DFT (r2SCAN) predicts that amorphous HfYAlON (21.8 at.% Hf, 12.1 at.% Y, 6.5 at.% Al, 35.8 at.% O and 23.8 at.% N) (remark: a learned potential made the glass) has a static dielectric constant of 20.416. DFT (r2SCAN) predicts that amorphous aluminum titanium oxide (Al0.73Ti0.27O1.635) (remark: a learned potential made the glass) has a static dielectric constant of 12.309. DFT (r2SCAN) gives amorphous LaAlHfON (16.9 at.% La, 15.2 at.% Al, 11.3 at.% Hf, 28.3 at.% O and 28.3 at.% N) (remark: a learned potential made the glass) a static dielectric constant of 21.105. DFT (r2SCAN) predicts that amorphous Si0.896N0.104:H (23 at.% H, mass density 2.060 g cm⁻³) (remark: a learned potential made the glass) has a static dielectric constant of 13.010. DFT (r2SCAN) gives amorphous SiSrON (24.4 at.% Si, 15.6 at.% Sr, 51.7 at.% O and 8.4 at.% N) (remark: a learned potential made the glass) a static dielectric constant of 8.632. DFT (r2SCAN) gives amorphous Zn57Si22Sn21 oxide (remark: a learned potential made the glass) a static dielectric constant of 11.054. DFT (r2SCAN) gives amorphous silicon aluminum boron phosphorus oxide (Si0.44Al0.27B0.21P0.08O1.8) (remark: a learned potential made the glass) a static dielectric constant of 4.670. DFT (r2SCAN) predicts that amorphous tantalum hafnium yttrium oxide (Ta0.61Hf0.26Y0.13O2.24) (remark: a learned potential made the glass) has a static dielectric constant of 16.614.